Calculations on rhombohedral SbAsN6 in R3 with PBEsol+D3(BJ) yield a calculated energy gap of 0.85 eV.